First-principles data

Calculations on BaDyCuTe3 (No. 63) with r2SCAN+rVV10 (remark: 4f moments left out) yield a net magnetic moment of 0.00 μB/formula unit.
With r2SCAN+rVV10, we obtain for CsAuBrCl2 (No. 139) a net magnetic moment of 0.00 μB/formula unit.
Calculations on B2TeO6 (No. 14) with r2SCAN+D4 yield a net magnetic moment of 0.00 μB/formula unit.
With r2SCAN+D4, we obtain for Ge2Si3As (No. 166) a net magnetic moment of 0.00 μB/formula unit.